First-principles data

DFT-r2SCAN run on YMgAl (P-62m) finished: transition temperature Tc calculated with μ* set to 0.10 = 0.00 K, transition temperature Tc calculated with μ* set to 0.16 = 0.00 K
DFT-r2SCAN run on TiAuZnAl (Pmmm, No. 47) finished: relative change in magnetic moment per unit volumetric strain, (dM/M)/(dV/V) = 4.76, bulk modulus = 129 GPa